Simulation summary

At the PBE+D3(BJ) level, TaMoSe4 [Cm, no. 8] shows a unit cell volume of 242.8 Å³, a number of atoms in the cell of 12 and a volume per atom of 20.24 Å³. According to PBEsol, Cd2SeTe [P3m1, no. 156] has a unit cell volume of 124.3 Å³ and a number of atoms in the cell of 4. At the PBEsol level, Sc8Te9Se3 [Pm, no. 6] shows a unit cell volume of 482.2 Å³ and a number of atoms in the cell of 20. According to r²SCAN, Hf2GeAs [R-3m] has a unit cell volume (hexagonal axes, 12 atoms) of 237.5 Å³. At the r²SCAN level, Pd8InBi2 [Immm] shows a unit cell volume of 389.4 Å³ and a number of atoms in the cell of 22. At the HSE06 level, Ir3SnPb2 [R32, no. 155] shows a unit cell volume (hexagonal axes, Z = 6) of 726.8 Å³. According to PBEsol, NaInAs [P-1] has a unit cell volume of 159.4 Å³ and a number of formula units Z of 2. At the MACE-MPA-0 (machine-learned potential) level, CaSrRu2O6 [Amm2] shows a unit cell volume of 241.0 Å³, a number of atoms in the cell of 20 and a volume per atom of 12.05 Å³. At the r²SCAN level, Co2TaAl [Fm-3m] shows a unit cell volume (16 atoms) of 207.5 Å³. According to PET-OMat-S (machine-learned potential), Li2CrOF5 [Cm, no. 8] has a unit cell volume of 213.2 Å³ and a number of formula units Z of 2. According to PBEsol, Fe6GaCd [P4/mmm, no. 123] has a unit cell volume (8 atoms) of 98.91 Å³ and a volume per atom of 12.36 Å³. According to r²SCAN+rVV10, Bi2Ge2S5 [P-1, no. 2] has a unit cell volume (Z = 6) of 1315 Å³ and a volume per atom of 24.35 Å³.